Computed values

We ran rMS-RPBEl on Ni2As (P4/nmm) (remark: doubtful: it includes the strain energy of another functional's geometry) and found that its energy of formation is -0.25 eV per atom.
When Gd2ZnTiO6 (P21/c) is calculated with r²SCAN and HSE06, the static permittivity is 31.3.
We ran r²SCAN-L on Ru4PtAl5 (P4/mmm) and found that its energy of formation is -0.77 eV per atom.
When neutral interstitial hydrogen in Sr3PdGa3 (P-1) (28-site supercell) is calculated with DFT-r2SCAN, the density of states within about 0.4 eV of the Fermi level is 0.640 states/eV per atom.